Computed values

formula	space group	method	result
C2 N3 Nb6 O1	#8	r²SCAN	unit cell volume 281.0 Å³; number of atoms in the cell 24; volume per atom 11.71 Å³
Ag1 In3 K2 Se6	#15	HSE06+D3	unit cell volume 2768 Å³; number of formula units Z 8
Co1 Fe2	#69	MEAM (force field)	unit cell volume 138.1 Å³; number of formula units Z 4
Pb4TeSe3	Pm-3m	rev-vdW-DF2	unit cell volume 246.3 Å³; number of formula units Z 1